rhombohedral Co3NiGeSi3 [R3] / HSE / volume of the conventional unit cell (hexagonal axes) 261.1 Å³ / number of formula units Z 3
Th3ZrO8 [Pm-3m] / r²SCAN / volume of the conventional unit cell 164.8 Å³ / number of formula units Z 1